First-principles data

Task: estimate the DFT (r2SCAN) result for tetragonal InTi₃N₃ in P4/nmm.
Answer: density 5.93 g cm⁻³, energy above the convex hull of competing phases 36 meV atom⁻¹, atomization energy per atom 6.03 eV/atom and total DOS at the Fermi energy 0.41 per eV per atom

Experiment gives NiTe2O5 (Pnma) a density of 5.71 g/cm³ (single crystal).
Q: What does r2SCAN+U give for NiTe2O5 in C2/c?
A: The density is 5.05 g cm⁻³ and the energy above the convex hull of competing phases is 15 meV atom⁻¹.

Measurements on ZnSiAs2 (chalcopyrite, I-42d) find a density of 4.7 g/cm³.
Q: What does r2SCAN+rVV10 give for tetragonal zinc silicon arsenide in P4̄m2?
A: The density is 4.76 g cm⁻³, the energy above the convex hull of competing phases is 45 meV atom⁻¹ and the atomization energy per atom is 3.38 eV/atom.

Q: What does DFT (r2SCAN) give for monoclinic Pt₁₅SiB₁₆ in Cm?
A: The density is 14.03 g cm⁻³, the energy above the convex hull of competing phases is 94 meV atom⁻¹, the atomization energy per atom is 6.06 eV/atom and the total DOS at the Fermi energy is 0.21 per eV per atom.

Task: estimate the vdW-DF3-opt2 result for trigonal Pt₂InSe₃ in P3̄m1.
Answer: density 9.55 g cm⁻³, energy above the convex hull of competing phases -12 meV atom⁻¹ and total DOS at the Fermi energy 0.23 per eV per atom

Q: What does r2SCAN+rVV10 give for amorphous Si21In11Te68 (remark: a learned potential made the glass)?
A: The density is 4.87 g cm⁻³.

Q: What does hybrid DFT (HSE06) give for triclinic La₈RuV₇O₃₂ in P1?
A: The density is 5.16 g cm⁻³ and the energy above the convex hull of competing phases is 41 meV atom⁻¹.

Q: What does DFT (r2SCAN) give for monoclinic BaHf₈C₂N₈ in P2/m?
A: The density is 10.78 g cm⁻³, the energy above the convex hull of competing phases is 0 meV atom⁻¹, the atomization energy per atom is 7.33 eV/atom and the total DOS at the Fermi energy is 0.10 per eV per atom.

As measured, Pr (hcp, P63/mmc) has a density of 6800 kg/m³, or 6.8 g/cm³.
Task: estimate the DFT (r2SCAN) result for hcp Pr in P63/mmc.
Answer: density 6.33 g cm⁻³, energy above the convex hull of competing phases 27 meV atom⁻¹ and total DOS at the Fermi energy 1.80 per eV per atom

Q: What does r2SCAN+rVV10 give for monoclinic Y₂PtSe₅ in P2₁/m?
A: The density is 6.06 g cm⁻³, the energy above the convex hull of competing phases is 65 meV atom⁻¹ and the atomization energy per atom is 5.01 eV/atom.

Q: What does DFT (r2SCAN) give for rhombohedral Si₅As₆O₂₅ in R3?
A: The density is 3.43 g cm⁻³, the energy above the convex hull of competing phases is 38 meV atom⁻¹ and the atomization energy per atom is 5.03 eV/atom.

Task: estimate the DFT (r2SCAN) result for La2Fe3Ni in R-3m.
Answer: density 7.84 g cm⁻³